Compound & Space group & Theory & Result \\
\hline
tetragonal Ge2 Hf1 O8 Zr1 & I-4m2, no. 119 & GGA-PBEsol & unit cell volume 278.5 Å³; number of atoms in the cell 24; volume per atom 11.60 Å³ \\
Sc2SiO & R-3m & r2SCAN meta-GGA & cell volume V (hexagonal axes, Z = 3) 177.3 Å³; volume per atom 14.78 Å³ \\
monoclinic Ag2 Hg1 Si1 Te4 & Pc, no. 7 & r2SCAN meta-GGA & cell volume (16 atoms) 505.1 Å³ \\
cubic Ba1 Co4 O7 Tc1 & F-43m, no. 216 & r²SCAN+U & conventional cell volume 653.1 Å³; number of formula units Z 4; volume per atom 12.56 Å³ \\
orthorhombic plumbous iodide & Cmce, no. 64 & GGA-PBE & cell volume 606.1 Å³; number of formula units Z 4 \\
orthorhombic As3 Ga2 Rb1 Zn1 & Immm, no. 71 & r²SCAN+rVV10 & unit cell volume (Z = 4) 733.3 Å³ \\
ThOTe & P4/nmm & SCAN & cell volume V (6 atoms) 130.4 Å³; volume per atom 21.73 Å³ \\
modified pyrochlore RbNiCrF6 & Imma, no. 74 & r²SCAN+U+rVV10 & volume of the conventional unit cell 524.9 Å³; number of formula units Z 4 \\